compound  space group  case  expt.  functional  remark  result
baddeleyite (ZrO$_{2}$)  -  defect pair of C replacing O and Sr replacing Zr  -  HSE06 hybrid DFT  C_O–Sr_Zr(+4) is lower with its parts further apart; the host may rearrange around C_O–Sr_Zr(+4); C_O–Sr_Zr(+4) may not be converged; shallow levels aren't counted  maximum stable defect charge q 4 e
orthorhombic YMg$_{5}$Pd intermetallic  Cmcm  -  -  r2SCAN meta-GGA  -  electric field gradient (EFG) V$_{zz}$ at yttrium nuclei 6.14 ×10²¹ V/m²; (V$_{xx}$ − V$_{yy}$)/V$_{zz}$ at the Y site 0.34; electric field gradient (EFG) V$_{zz}$ at palladium nuclei 6.21 ×10²¹ V/m²; (V$_{xx}$ − V$_{yy}$)/V$_{zz}$ at the Pd site 0.07; absolute value of eQV_zz/h at the palladium nucleus 99.1 MHz; highest Pd NQR frequency 29.7 MHz
non-crystalline Ni-B (30 at.% B, balance Ni)  -  -  -  r2SCAN meta-GGA  a learned potential made the glass; not converged  thermopower S at T = 300 K 3.1 μV/K
tetragonal yttrium magnesium antimonide YMgSb  I4/mmm  -  -  r2SCAN+rVV10  -  imaginary part of the interband dielectric function at 3 eV 13; imaginary part of the interband dielectric function at 5 eV 12
hexagonal BaPd$_{5}$ intermetallic  P6/mmm  -  -  r2SCAN meta-GGA  -  plasma frequency 4.2 eV; Fermi-surface rms of the electron group velocity 0.38 ×10⁶ m/s; N(E$_{F}$) for both spins 0.90 per eV per atom; electron-phonon coupling parameter λ$_{ep}$ 0.38; λ$_{tr}$ 0.42; phonon energy ħω where cumulative λ$_{tr}$(ω) reaches λ$_{tr}$/2 9.6 meV
Pr2CuSi  P21/m  -  -  r2SCAN meta-GGA  -  shear modulus G 26 GPa; Young's modulus 69 GPa
orthorhombic CaScZn$_{4}$ intermetallic  Pmmm  -  -  r2SCAN meta-GGA  -  formation enthalpy -0.32 eV/atom
chalcopyrite CdGeP$_{2}$  -  Pd replacing Ge, 6.25% Pd  undoped CdGeP2 (chalcopyrite, I-42d): band gap 1.72 eV  r2SCAN meta-GGA  -  computed width of the largest electronic gap close to E$_{F}$ 0.530 eV; computed electronic gap between occupied and empty levels 0.000 eV